Simulation summary

Within r2SCAN+rVV10 and r2SCAN, Pt1 Se4 Sn1 (space group C2/m, monoclinic) is found to have a Fröhlich electron-phonon coupling parameter for holes of 0.375, a polaronic binding energy of a hole of 7.5 meV, a polaronic hole mass of 0.40 m_e and an average LO phonon energy of 20 meV.
Br5 Nd3 S2 (space group Pnma, orthorhombic) was studied in r2SCAN+rVV10 and r2SCAN, where its Fröhlich electron-phonon coupling parameter for holes equals 4.87, its polaronic binding energy of a hole equals 118 meV and its average LO phonon energy equals 22 meV.
Lu2Ti4O11 (space group C2/c) was studied in r2SCAN meta-GGA, where its Fröhlich electron-phonon coupling parameter for holes equals 6.44 and its average LO phonon energy equals 76 meV.
Ca1 Li1 Sb1 (space group Pnma, orthorhombic) was studied in r2SCAN meta-GGA, where its Fröhlich electron-phonon coupling parameter for holes equals 0.651, its polaronic binding energy of a hole equals 17 meV, its polaronic hole mass equals 0.31 m_e and its average LO phonon energy equals 26 meV.
Ba1 Ca1 O7 V2 (space group Pnma, orthorhombic) was studied in r2SCAN meta-GGA, where its Fröhlich electron-phonon coupling parameter for holes equals 9.11 and its average LO phonon energy equals 36 meV.
P8 Sr5 (space group C2/m, monoclinic) was studied in r2SCAN+rVV10 and r2SCAN, where its Fröhlich electron-phonon coupling parameter for holes equals 1.41, its polaronic binding energy of a hole equals 35 meV, its polaronic hole mass equals 0.91 m_e and its average LO phonon energy equals 24 meV.
Within r2SCAN+rVV10 and r2SCAN, Cu2 Mg1 Sn1 Te4 (space group I-42m, tetragonal) is found to have a Fröhlich electron-phonon coupling parameter for holes of 0.192, a polaronic binding energy of a hole of 4.7 meV, a polaronic hole mass of 0.63 m_e and an average LO phonon energy of 24 meV.
Within r2SCAN+rVV10 and r2SCAN, Ba1 Bi2 Sr2 (space group P-3m1, trigonal) is found to have a Fröhlich electron-phonon coupling parameter for holes of 1.74, a polaronic binding energy of a hole of 25 meV and an average LO phonon energy of 14 meV.